Calculations on ZrPd3 (Pm-3m) with PET-OMAD-S (machine-learned potential) yield a conventional cell volume (4 atoms) of 62.47 Å³ and a volume per atom of 15.62 Å³.
Calculations on AgVGe (P4/nmm) with SevenNet-l3i5 (machine-learned potential) yield a conventional cell volume (6 atoms) of 96.40 Å³.
Calculations on La2Sc (Immm) with r²SCAN yield a conventional cell volume of 196.5 Å³, a number of formula units Z of 2 and a volume per atom of 32.75 Å³.
Calculations on NbAuGaAl (Pmmm) with r²SCAN yield a conventional cell volume (Z = 1) of 64.56 Å³ and a volume per atom of 16.14 Å³.
With optB88-vdW, we obtain for LaTaNbAu2 (I-4m2) a conventional cell volume (Z = 2) of 220.9 Å³.
Calculations on Si2CGe (P3m1) with GGA-PBEsol yield a conventional cell volume (8 atoms) of 124.0 Å³.
Calculations on Hf3Ni2Os3B2 (Pmc2_1) with r²SCAN yield a conventional cell volume of 269.2 Å³, a number of formula units Z of 2 and a volume per atom of 13.46 Å³.
With GGA-PBEsol, we obtain for LaAlF6 (Fm-3m) a conventional cell volume of 563.2 Å³ and a number of formula units Z of 4.
With GGA-PBEsol, we obtain for Sb5Sn (R32) a conventional cell volume (hexagonal axes) of 477.2 Å³ and a number of formula units Z of 3.
With r2SCAN+rVV10, we obtain for CsAl2F7 (Cmcm) a conventional cell volume of 546.4 Å³ and a number of atoms in the cell of 40.
Calculations on Ag7CuNi4Sn4 (Pm) with GGA-PBE yield a conventional cell volume of 270.5 Å³ and a number of formula units Z of 1.
Calculations on Ti2In2C (R-3m) with r²SCAN yield a conventional cell volume (hexagonal axes, Z = 3) of 256.2 Å³ and a volume per atom of 17.08 Å³.
Calculations on CdZnS2 (R3m) with GGA-PBE yield a conventional cell volume (hexagonal axes) of 275.2 Å³, a number of formula units Z of 3 and a volume per atom of 22.93 Å³.
Calculations on YTa(AsO4)2(SeO4) (Cc) with r²SCAN yield a conventional cell volume (68 atoms) of 1147 Å³ and a volume per atom of 16.87 Å³.
Calculations on cadmium(II) telluride (P6_3/mmc) with GGA-PBEsol yield a conventional cell volume (4 atoms) of 109.5 Å³.
Calculations on AgV2S4 (P3m1) with r2SCAN+rVV10 yield a conventional cell volume (7 atoms) of 118.9 Å³.
Calculations on dicalcium germanide (Fm-3m) with r²SCAN yield a conventional cell volume (Z = 4) of 368.9 Å³.
With r2SCAN+SOC, we obtain for NiCu2Zn3 (P4/mmm) a conventional cell volume of 72.99 Å³ and a number of atoms in the cell of 6.
Calculations on PtTa2S6 (C2/m) with r²SCAN yield a conventional cell volume (Z = 2) of 370.1 Å³.
Calculations on Pb4SSe3 (P4/mmm) with HSE yield a conventional cell volume of 229.7 Å³ and a number of formula units Z of 1.
With LDA, we obtain for Ag2CuIn (P4/mmm) a conventional cell volume of 63.13 Å³, a number of formula units Z of 1 and a volume per atom of 15.78 Å³.
With vdW-DF3-opt2, we obtain for VGe2W3 (P4/mmm) a conventional cell volume of 89.85 Å³ and a number of atoms in the cell of 6.
With r²SCAN, we obtain for SrTaB4 (P6/mmm) a conventional cell volume (Z = 1) of 66.66 Å³ and a volume per atom of 11.11 Å³.
Calculations on Tl3BiTe4 (I4/mmm) with PET-MAD-S 1.6 (machine-learned potential) yield a conventional cell volume (Z = 2) of 540.5 Å³.